First-principles data

## rhombohedral Na3O8RuSc3 (R-3m, No. 166)
DFT (r2SCAN) results
E_hull: 22 meV/atom
E_coh: 5.66 eV atom⁻¹
mass per unit volume: 3.92 g/cm3

## monoclinic europium pyrosilicate (P2_1/c, No. 14)
DFT (r2SCAN) results
E_hull: 17 meV/atom
E_coh: 6.21 eV atom⁻¹
mass per unit volume: 5.90 g/cm3
experimental value: Eu2Si2O7 (type B (triclinic), P-1): density = 5.62 g/cm³ (powder, X-ray density)

## monoclinic FO5Pr2Sb (P2_1/c, No. 14)
DFT (r2SCAN) results
remark: 4f levels left out
E_hull: 0.0 meV/atom
mass per unit volume: 7.04 g/cm3
SOC-corrected formation energy: -3.052 eV atom⁻¹

## monoclinic CoCsHO10P3 (C2, No. 5)
r²SCAN+U results
E_hull: 0.0 meV/atom
mass per unit volume: 3.17 g/cm3

## monoclinic Cr2Cs2Se6U (C2/m, No. 12)
r²SCAN+rVV10 results
E_hull: 19 meV/atom
E_coh: 4.09 eV atom⁻¹
mass per unit volume: 5.53 g/cm3
SOC-corrected formation energy: -1.250 eV atom⁻¹

## monoclinic Cs3DySe6Y2 (C2/m, No. 12)
r²SCAN+rVV10 results
remark: 4f levels left out
E_hull: 1 meV/atom
mass per unit volume: 5.26 g/cm3

## monoclinic Ba2Sb3 (P2_1/c, No. 14)
r²SCAN+rVV10 results
E_hull: 0.0 meV/atom
E_coh: 3.62 eV atom⁻¹
mass per unit volume: 5.68 g/cm3
SOC-corrected formation energy: -1.060 eV atom⁻¹

## monoclinic F7Li2Rb2Sr (C2/m, No. 12)
DFT (r2SCAN) results
E_hull: 42 meV/atom
E_coh: 4.11 eV atom⁻¹
mass per unit volume: 3.99 g/cm3